First-principles data

- monoclinic Ni₂CoFe₃ (C2/m, no. 12): SevenNet-0 (machine-learned potential) polycrystalline shear modulus in the Voigt-Reuss-Hill approximation 48.75 GPa, Young's modulus (Voigt–Reuss–Hill average) 130.8 GPa, Poisson's ratio (Voigt–Reuss–Hill average) 0.342, longitudinal sound speed in the polycrystalline material 4.913 km/s, speed of sound (shear waves, polycrystal) 2.409 km/s, Debye temperature ΘD from the average sound velocity 358.6 K